Calculated properties

With DFT-r2SCAN, we obtain for lanthanum magnesium titanate (R$\bar{3}$, No. 148) a 5d orbital population per La atom (occupied states) of 1.1, a lanthanum 5d band centre (filled states only, valence band top at zero) of -2.47 eV, a 4f orbital population per La atom (occupied states) of 0.2, a lanthanum 4f band centre (filled states only, valence band top at zero) of -1.55 eV, a 3d orbital population per Ti atom (occupied states) of 1.9 and a titanium 3d band centre (filled states only, valence band top at zero) of -2.96 eV.
Calculations on Ti4Nb3In (P4/mmm) with DFT-r2SCAN yield a 3d orbital population per Ti atom (occupied states) of 2.8, a centre of gravity of the occupied Ti 3d states with respect to the Fermi energy of -1.22 eV, a 4d orbital population per Nb atom (occupied states) of 4.5, a centre of gravity of the occupied Nb 4d states with respect to the Fermi energy of -1.47 eV, a 5s orbital population per In atom (occupied states) of 1.1 and a centre of gravity of the occupied In 5s states with respect to the Fermi energy of -6.37 eV.
With r2SCAN+rVV10, we obtain for AgIn5Te8 (C2) a 4d orbital population per Ag atom (occupied states) of 9.9, a silver 4d band centre (filled states only, valence band top at zero) of -3.67 eV, a 5s orbital population per In atom (occupied states) of 1.1, an indium 5s band centre (filled states only, valence band top at zero) of -6.19 eV, a 5p orbital population per In atom (occupied states) of 1.7 and a 5s orbital population per Te atom (occupied states) of 1.7.
Calculations on AgGdMg$_3$Pd$_2$Y$_2$ (Amm2, No. 38) with DFT-r2SCAN yield a 5d orbital population per Gd atom (occupied states) of 2.3, a centre of gravity of the occupied Gd 5d states with respect to the Fermi energy of -1.87 eV, a 4f orbital population per Gd atom (occupied states) of 7.0, a centre of gravity of the occupied Gd 4f states with respect to the Fermi energy of -5.60 eV, a 4d orbital population per Y atom (occupied states) of 2.2 and a centre of gravity of the occupied Y 4d states with respect to the Fermi energy of -1.86 eV.
With DFT-r2SCAN, we obtain for YbCoH3 (Pm-3m) a 5d orbital population per Yb atom (occupied states) of 1.8, an ytterbium 5d band centre (filled states only, valence band top at zero) of -5.48 eV, a 4f orbital population per Yb atom (occupied states) of 13.8, an ytterbium 4f band centre (filled states only, valence band top at zero) of -0.13 eV, a 3d orbital population per Co atom (occupied states) of 7.9 and a cobalt 3d band centre (filled states only, valence band top at zero) of -2.55 eV.
Calculations on Na$_2$Mn(SeO$_4$)$_2$·2H$_2$O (P2$_1$/c, No. 14) with r2SCAN+U yield a 2p orbital population per O atom (occupied states) of 5.0 and an oxygen 2p band centre (filled states only, valence band top at zero) of -3.72 eV.
Calculations on GdOSi (R$\bar{3}$m, No. 166) with DFT-r2SCAN yield a 5d orbital population per Gd atom (occupied states) of 1.4, a gadolinium 5d band centre (filled states only, valence band top at zero) of -4.67 eV, a 4f orbital population per Gd atom (occupied states) of 7.1, a gadolinium 4f band centre (filled states only, valence band top at zero) of -5.15 eV, a 3p orbital population per Si atom (occupied states) of 2.9 and a silicon 3p band centre (filled states only, valence band top at zero) of -3.32 eV.
Calculations on eta-Nb$_3$Ni$_2$Si with DFT-r2SCAN yield a 4d orbital population per Nb atom (occupied states) of 4.3, a centre of gravity of the occupied Nb 4d states with respect to the Fermi energy of -2.27 eV, a 3d orbital population per Ni atom (occupied states) of 8.8, a centre of gravity of the occupied Ni 3d states with respect to the Fermi energy of -2.55 eV, a 3p orbital population per Si atom (occupied states) of 3.1 and a centre of gravity of the occupied Si 3p states with respect to the Fermi energy of -4.29 eV.
Calculations on CrF$_6$O$_2$Sb (P$\bar{1}$, No. 2) with r2SCAN+U+rVV10 yield a 3d orbital population per Cr atom (occupied states) of 3.8, a chromium 3d band centre (filled states only, valence band top at zero) of -4.47 eV, a 5s orbital population per Sb atom (occupied states) of 0.6, an antimony 5s band centre (filled states only, valence band top at zero) of -8.87 eV, a 5p orbital population per Sb atom (occupied states) of 0.9 and an antimony 5p band centre (filled states only, valence band top at zero) of -5.64 eV.
With r2SCAN+U, we obtain for CsF$_6$KW (P$\bar{3}$1c, No. 163) a 5p orbital population per Cs atom (occupied states) of 6.0, a cesium 5p band centre (filled states only, valence band top at zero) of -7.60 eV, a 3p orbital population per K atom (occupied states) of 6.0, a potassium 3p band centre (filled states only, valence band top at zero) of -12.86 eV, a 5d orbital population per W atom (occupied states) of 3.3 and a tungsten 5d band centre (filled states only, valence band top at zero) of -3.97 eV.
With r2SCAN+U+rVV10, we obtain for AuFeI$_5$K (C2/c, No. 15) a 3p orbital population per K atom (occupied states) of 6.0, a potassium 3p band centre (filled states only, valence band top at zero) of -13.19 eV, a 3d orbital population per Fe atom (occupied states) of 6.1, an iron 3d band centre (filled states only, valence band top at zero) of -5.44 eV, a 5d orbital population per Au atom (occupied states) of 9.7 and a gold 5d band centre (filled states only, valence band top at zero) of -2.28 eV.
Calculations on Y2MnSnO6 (R3) with r2SCAN+U yield a 5p orbital population per Sn atom (occupied states) of 0.9, a tin 5p band centre (filled states only, valence band top at zero) of -4.84 eV, a 2p orbital population per O atom (occupied states) of 5.0 and an oxygen 2p band centre (filled states only, valence band top at zero) of -3.17 eV.
Calculations on C$_9$H$_{11}$Br$_2$NO$_2$ (P$\bar{1}$, No. 2) with r2SCAN+rVV10 yield a 2p orbital population per N atom (occupied states) of 3.5, a nitrogen 2p band centre (filled states only, valence band top at zero) of -4.06 eV, a 4p orbital population per Br atom (occupied states) of 5.0 and a bromine 4p band centre (filled states only, valence band top at zero) of -2.32 eV.
With DFT-r2SCAN, we obtain for MgRhPt6 (P4/mmm) a 4d orbital population per Rh atom (occupied states) of 8.2, a centre of gravity of the occupied Rh 4d states with respect to the Fermi energy of -2.68 eV, a 5d orbital population per Pt atom (occupied states) of 9.0 and a centre of gravity of the occupied Pt 5d states with respect to the Fermi energy of -3.47 eV.
With DFT-r2SCAN, we obtain for Bi$_3$SbTi$_2$ (Fmm2, No. 42) a 3d orbital population per Ti atom (occupied states) of 3.0, a centre of gravity of the occupied Ti 3d states with respect to the Fermi energy of -1.51 eV, a 6s orbital population per Bi atom (occupied states) of 1.8, a centre of gravity of the occupied Bi 6s states with respect to the Fermi energy of -11.21 eV, a 6p orbital population per Bi atom (occupied states) of 3.3 and a centre of gravity of the occupied Bi 6p states with respect to the Fermi energy of -3.10 eV.
Calculations on InS2BrO8 (C2/m) with DFT-r2SCAN yield a 5s orbital population per In atom (occupied states) of 0.5, an indium 5s band centre (filled states only, valence band top at zero) of -9.23 eV, a 5p orbital population per In atom (occupied states) of 0.8, an indium 5p band centre (filled states only, valence band top at zero) of -7.34 eV, a 3p orbital population per S atom (occupied states) of 1.2 and a sulfur 3p band centre (filled states only, valence band top at zero) of -7.21 eV.
With DFT-r2SCAN, we obtain for CrNi$_{12}$Si$_3$ (P4/mmm, No. 123) a 3d orbital population per Cr atom (occupied states) of 5.1, a centre of gravity of the occupied Cr 3d states with respect to the Fermi energy of -2.57 eV, a 3d orbital population per Ni atom (occupied states) of 8.9, a centre of gravity of the occupied Ni 3d states with respect to the Fermi energy of -2.19 eV, a 3p orbital population per Si atom (occupied states) of 3.0 and a centre of gravity of the occupied Si 3p states with respect to the Fermi energy of -5.14 eV.
Calculations on Cs4Ge3Br10 (I4/mmm) with r2SCAN+rVV10 yield a 5p orbital population per Cs atom (occupied states) of 6.0, a cesium 5p band centre (filled states only, valence band top at zero) of -8.58 eV, a 4s orbital population per Ge atom (occupied states) of 1.9, a germanium 4s band centre (filled states only, valence band top at zero) of -7.31 eV, a 4p orbital population per Ge atom (occupied states) of 1.7 and a 4p orbital population per Br atom (occupied states) of 5.5.
Calculations on Ir$_2$O$_7$Sr$_2$ (Imma, No. 74) with DFT-r2SCAN yield a 5d orbital population per Ir atom (occupied states) of 6.4, a centre of gravity of the occupied Ir 5d states with respect to the Fermi energy of -4.17 eV, a 2p orbital population per O atom (occupied states) of 5.0 and a centre of gravity of the occupied O 2p states with respect to the Fermi energy of -3.66 eV.
With DFT-r2SCAN, we obtain for Ba$_2$InO$_5$Tl (Ima2, No. 46) a 6s orbital population per Tl atom (occupied states) of 0.9, a thallium 6s band centre (filled states only, valence band top at zero) of -5.60 eV, a 6p orbital population per Tl atom (occupied states) of 0.9, a thallium 6p band centre (filled states only, valence band top at zero) of -2.78 eV, a 5p orbital population per Ba atom (occupied states) of 5.9 and a barium 5p band centre (filled states only, valence band top at zero) of -10.86 eV.
Calculations on MnPt$_3$Rh (Cmcm, No. 63) with DFT-r2SCAN yield a 3d orbital population per Mn atom (occupied states) of 5.5, a centre of gravity of the occupied Mn 3d states with respect to the Fermi energy of -2.88 eV, a 4d orbital population per Rh atom (occupied states) of 8.3, a centre of gravity of the occupied Rh 4d states with respect to the Fermi energy of -2.62 eV, a 5d orbital population per Pt atom (occupied states) of 9.0 and a centre of gravity of the occupied Pt 5d states with respect to the Fermi energy of -3.54 eV.
With DFT-r2SCAN, we obtain for Ga$_3$NO$_3$ (R$\bar{3}$m, No. 166) a 4s orbital population per Ga atom (occupied states) of 0.6, a gallium 4s band centre (filled states only, valence band top at zero) of -6.16 eV, a 4p orbital population per Ga atom (occupied states) of 0.8, a gallium 4p band centre (filled states only, valence band top at zero) of -3.97 eV, a 2p orbital population per O atom (occupied states) of 4.9 and an oxygen 2p band centre (filled states only, valence band top at zero) of -3.40 eV.
Calculations on FeO$_8$P$_2$Ti (P1, No. 1) with r2SCAN+U yield a 3d orbital population per Fe atom (occupied states) of 6.1, an iron 3d band centre (filled states only, valence band top at zero) of -4.43 eV, a 3d orbital population per Ti atom (occupied states) of 1.9, a titanium 3d band centre (filled states only, valence band top at zero) of -6.62 eV, a 3p orbital population per P atom (occupied states) of 1.0 and a phosphorus 3p band centre (filled states only, valence band top at zero) of -7.83 eV.
Calculations on In$_2$IrLa$_8$ (C2/m, No. 12) with DFT-r2SCAN yield a 5s orbital population per In atom (occupied states) of 1.1, a centre of gravity of the occupied In 5s states with respect to the Fermi energy of -5.35 eV, a 5p orbital population per In atom (occupied states) of 2.1 and a centre of gravity of the occupied In 5p states with respect to the Fermi energy of -1.35 eV.